Computed values

PET-OMat-S (machine-learned potential) predicts that In3Al4As4Bi3 (R3m, #160) (pressure: 2 GPa) has a volume per atom of 29 Å³ per atom.
r²SCAN predicts that the 237Np Mössbauer spectrum of Tl2InNpI6 (R3) has a Np isomer shift δ (vs. NpAl2) of 28 mm/s.
PBEsol on HSE06 bands with spin–orbit coupling gives holes in chalcopyrite AgAlS2 (I-42d, #122) (remark: At their thermal speed the carriers would travel less than 0.5 nm between collisions, so transport in bands, which the calculation assumes, doesn't hold) a highest phonon energy ħω_max of 61 meV.
r²SCAN+rVV10 gives antifluorite Mg2Ge (Fm-3m, #225) a LTC in the direction of easiest heat flow at 300 K from the phonon Boltzmann equation at the r2SCAN level of 10.44 W/m-K.